cation-ordered rock-salt NbLi3O4, fluorine at the oxygen position (FO), site 24g at 0.12 0.12 0.64
functional: hybrid DFT (HSE06)
ZPL (h⁺ capture at q = 0): 4.42 eV
Franck–Condon shift for hole capture at charge 0: 1.23 eV
mean energy of the phonons coupled to hole capture by a centre of charge 0: 78 meV
Huang–Rhys factor (lower bound) for hole capture in the 0 charge state: 15.7
classical barrier height Eb for nonradiative h⁺ capture at q = 0: 2.06 eV
luminescence band maximum for radiative capture of a hole by the defect with charge 0: 3.19 eV